Computed values

We ran HSE06 on ordered ScTe0.5Se0.5 [P-6m2, no. 187] (ε_[0001] = +3%, uniaxial) and found that its calculated band gap is 0.0 eV.
We ran r2SCAN with HSE06 band edges on a substitutional Zr impurity at the La site in perovskite lanthanum rhodate (in the growth limit that most favours this defect) (remark: further charges may be stable) and found that its formation energy with Fermi level in mid gap is 0.94 eV.
When Mo1 N2 Sc1 [R-3m, no. 166] is calculated with r2SCAN, the bulk modulus is 256 GPa.
We ran r2SCAN+rVV10 on InGaP2 (001) [P-4m2] [zincblende (100)] deposited on GaAs (100) [F-43m], lattice match 2 (remark: not checked against measurements) and found that its valence offset (film less substrate) is -0.31 eV and its conduction offset (film less substrate) is 0.14 eV. In experiments on the interface of GaAs with Ga0.5In0.5P, the conduction band offset is 137 meV (Ga0.5In0.5P's edge is the higher, composition x about 0.5, BEEM spectroscopy). In experiments on the interface of In0.5Ga0.5P with GaAs, the valence band offset is 0.24 eV (in size, capacitance profiling).